Crystal & Space group & Method & Result \\
\hline
La₂CdCu & P4/mmm & PET-OMat-S (machine-learned potential) & cell volume 109.6 Å³; number of formula units Z 1 \\
Ti₂Mo₂C₃ & R3̄m & DFT-r2SCAN & cell volume (hexagonal axes) 240.8 Å³; number of formula units Z 3; volume per atom 11.46 Å³ \\
Zr2CoNiSi2 & C2/m & DFT-r2SCAN & cell volume 176.4 Å³; number of atoms in the cell 12 \\
VWO₅ & I4mm & DFT (LDA) & cell volume (14 atoms) 226.2 Å³; volume per atom 16.16 Å³ \\
SrNi₂As₂ & P4/nmm & PET-OMat-S (machine-learned potential) & cell volume 174.6 Å³; number of atoms in the cell 10 \\
LiLaO2 & R-3m & r2SCAN+U & cell volume (hexagonal axes) 214.4 Å³; number of formula units Z 3; volume per atom 17.87 Å³ \\
AgHgVO₄ & C2/c & HSEsol & cell volume (28 atoms) 404.0 Å³ \\
Ag & Im-3m & SCAN & cell volume (2 atoms) 34.53 Å³; volume per atom 17.27 Å³ \\